Pt3 Si1 Y1 (#99) / DFT-r2SCAN / stiffness matrix element C11: 250 GPa / stiffness matrix element C12: 127 GPa / stiffness matrix element C13: 133 GPa / stiffness matrix element C33: 293 GPa / stiffness matrix element C44: 70.8 GPa / stiffness matrix element C66: 96.7 GPa
Ba1 Ga1 O5 Ta1 (#15) / DFT-r2SCAN (remark: elastically unstable) / stiffness matrix element C44: -3.8 GPa / stiffness matrix element C55: 91.9 GPa / stiffness matrix element C66: 54.1 GPa / stiffness matrix element C15: 65.9 GPa / stiffness matrix element C25: 14.6 GPa / stiffness matrix element C35: -21.6 GPa
Ag3Sn2GeTe6 (C2/m) / r2SCAN+rVV10 / stiffness matrix element C11: 112 GPa / stiffness matrix element C12: 32.3 GPa / stiffness matrix element C13: 38.1 GPa / stiffness matrix element C22: 99.7 GPa / stiffness matrix element C23: 52.6 GPa / stiffness matrix element C33: 91.7 GPa
ordered Ge0.4375Si0.5625 (#1) / DFT-r2SCAN / stiffness matrix element C45: 0.0 GPa / stiffness matrix element C46: 0.0 GPa / stiffness matrix element C56: 13.2 GPa
Ag1 F1 S1 Sr1 (#129) / DFT-r2SCAN / stiffness matrix element C11: 122 GPa / stiffness matrix element C12: 37.7 GPa / stiffness matrix element C13: 46.9 GPa / stiffness matrix element C33: 83.2 GPa / stiffness matrix element C44: 33.7 GPa / stiffness matrix element C66: 29.8 GPa
LaAgCu2F8 (I-4) / DFT-r2SCAN / stiffness matrix element C16: 14.5 GPa
Fe7 Ge6 Ta4 (#229) / DFT-r2SCAN / stiffness matrix element C11: 274 GPa / stiffness matrix element C12: 117 GPa / stiffness matrix element C44: 101 GPa
Er1 Ge1 Pd1 (#44) / DFT-r2SCAN / stiffness matrix element C11: 206 GPa / stiffness matrix element C12: 57.5 GPa / stiffness matrix element C13: 115 GPa / stiffness matrix element C22: 156 GPa / stiffness matrix element C23: 69.7 GPa / stiffness matrix element C33: 200 GPa
As4 Cd1 Mg1 Si2 (#82) / DFT-r2SCAN / stiffness matrix element C11: 105 GPa / stiffness matrix element C12: 48.2 GPa / stiffness matrix element C13: 54.2 GPa / stiffness matrix element C33: 83.3 GPa / stiffness matrix element C44: 46.9 GPa / stiffness matrix element C66: 40.9 GPa
Ru4 Si3 (#62) / DFT-r2SCAN / stiffness matrix element C44: 134 GPa / stiffness matrix element C55: 133 GPa / stiffness matrix element C66: 159 GPa
Au4 Sn1 Zn1 (#10) / DFT-r2SCAN / stiffness matrix element C11: 104 GPa / stiffness matrix element C12: 96.2 GPa / stiffness matrix element C13: 103 GPa / stiffness matrix element C22: 111 GPa / stiffness matrix element C23: 106 GPa / stiffness matrix element C33: 183 GPa
YCu9In2 (R-3m) / DFT-r2SCAN / stiffness matrix element C11: 182 GPa / stiffness matrix element C12: 87.1 GPa / stiffness matrix element C13: 92.2 GPa / stiffness matrix element C33: 193 GPa / stiffness matrix element C44: 43.5 GPa / stiffness matrix element C14: 7.7 GPa
SrGe2P2 (P42mc) / DFT-r2SCAN / stiffness matrix element C11: 132 GPa / stiffness matrix element C12: 14.1 GPa / stiffness matrix element C13: 26.7 GPa / stiffness matrix element C33: 106 GPa / stiffness matrix element C44: 26.5 GPa / stiffness matrix element C66: 16.3 GPa
Bi1 Pd6 Ti1 (#123) / DFT-r2SCAN / stiffness matrix element C11: 224 GPa / stiffness matrix element C12: 137 GPa / stiffness matrix element C13: 126 GPa / stiffness matrix element C33: 215 GPa / stiffness matrix element C44: 58.1 GPa / stiffness matrix element C66: 79.6 GPa
Ag2HgSiSeS3 (Cm) / DFT-r2SCAN / stiffness matrix element C44: 21.5 GPa / stiffness matrix element C55: 17.0 GPa / stiffness matrix element C66: 10.2 GPa / stiffness matrix element C15: 0.8 GPa / stiffness matrix element C25: 2.0 GPa / stiffness matrix element C35: 1.7 GPa
Ni3RhPd (P-1) / DFT-r2SCAN / stiffness matrix element C24: -22.6 GPa / stiffness matrix element C25: -21.3 GPa / stiffness matrix element C26: -11.0 GPa / stiffness matrix element C34: 10.4 GPa / stiffness matrix element C35: 16.2 GPa / stiffness matrix element C36: -17.6 GPa